| Compound | Symmetry | Functional | Result |
|---|---|---|---|
| SrMg2N2 | P-3m1 | r²SCAN | volume of the conventional unit cell (Z = 1) 71.50 Å³ |
| Co2CuSn4 | C2/m | GGA-PBEsol | volume of the conventional unit cell 277.5 Å³; number of atoms in the cell 14 |